| formula | space group | system | method | remark | result |
|---|---|---|---|---|---|
| dirubidium uranium hexafluoride | No. 189 | - | SevenNet-0 (machine-learned potential) | - | lowest optical phonon frequency at Γ (imaginary shown as negative) 40.66 cm⁻¹ |
| Sr2AuO4 | I4/mmm | - | DFT-r2SCAN | - | lowest optical phonon frequency at Γ (imaginary shown as negative) 81.07 cm⁻¹ |
| Sr4Co3RuO12 | No. 10 | - | r2SCAN+U | - | magnetic moment 0.00 μ_B/atom |
| K3Mn2Cl7 | No. 139 | - | r2SCAN+U+rVV10 | - | calculated slope of the minimum direct gap vs. ln(V/V_0) 1.67 eV; d ln M/d ln V 0.09; bulk modulus under hydrostatic loading 29.4 GPa |
| Tb2GeB2O8 | Pbcn | - | DFT-HSE06 | 4f levels left out | calculated electronic band gap 6.73 eV |
| ZnAu2(CN)8·8H2O | No. 2 | electrons as charge carriers | HSE06+SOC | - | Seebeck coefficient S at T = 300 K and doping concentration 1e+18 cm⁻³ -668 μV K⁻¹; Seebeck coefficient S at T = 300 K and doping concentration 1e+19 cm⁻³ -470 μV K⁻¹; Seebeck coefficient S at T = 300 K and doping concentration 1e+20 cm⁻³ -271 μV K⁻¹; Seebeck coefficient S at T = 300 K and doping concentration 1e+21 cm⁻³ -71 μV K⁻¹ |
| Ni7Li3 | C2/m | - | DFT-PBEsol | - | E_form 0.06 eV/atom |
| Si5C | Imm2 | - | MS-B86bl | - | density of states within about 0.2 eV of the Fermi energy 0.038 states/eV per atom |
| SrCu2Ga3 | Cmcm | - | DFT-r2SCAN | - | electric field gradient (EFG) V_zz at strontium nuclei -3.34 ×10²¹ V/m²; η_Q(Sr) 0.92; magnitude of the Sr quadrupole coupling constant 24.6 MHz; position of the highest-frequency peak in the strontium NQR spectrum 3.81 MHz; electric field gradient (EFG) V_zz at copper nuclei -1.83 ×10²¹ V/m²; η_Q(Cu) 0.68 |
| BeSnAsP | I212121 | Al on Be's site, in the growth that favours it most | r2SCAN with HSE06 band edges | - | formation energy (charge +1, Fermi level at VBM) -0.20 eV; formation energy (charge 0, Fermi level at VBM) 1.15 eV |
| ZnSiAsP | No. 24 | missing As atom, in the growth that favours it most | r2SCAN with HSE06 band edges | - | formation energy with the Fermi level at midgap 2.44 eV |
| Fe14CoGa | No. 65 | - | DFT-r2SCAN | - | magnitude of the Ga quadrupole coupling constant 6.61 MHz; position of the highest-frequency peak in the gallium NQR spectrum 3.56 MHz |